Calculated properties

Task: estimate the hybrid DFT (HSE06) result for an yttrium–carbon defect pair (YAl–CAl) in sapphire (Al2O3) (remark: C_Al–Y_Al(-3) can rearrange into a lower defect; C_Al–Y_Al(-3) is lower with its parts further apart; C_Al–Y_Al(-3) has rearranged away from the named sites).
Answer: (-/3-) charge transition level above the VBM 6.10 eV and (-/3-) charge transition level below the CBM 2.01 eV

Q: What does hybrid DFT (HSE06) give for a beryllium self-interstitial (Be_i) in tetragonal BeCd3Te4 (I-42m) (remark: further charges may be stable)?
A: The (2+/0) charge transition level above the VBM is 1.67 eV and the (2+/0) charge transition level below the CBM is 0.39 eV.